DFT results

Pt9CaBa2 in R-3m by r²SCAN -> mean Ba Bader volume 21.4 Å3, mean Ca Bader volume 13.7 Å3, mean Pt Bader volume 20.1 Å3
NiY2Ge3 in Pmm2 by r²SCAN -> electronic DOS at the Fermi energy 0.41 per eV per atom